{"compound": "Pb4Te3S", "space_group": "Pm-3m", "method": "PET-OMAD-S (machine-learned potential)", "remark": "doubtful: the cell and its end members may not have kept one structure", "energy of mixing from PbTe and PbS in the Fm-3m structure [meV/atom]": 53.38}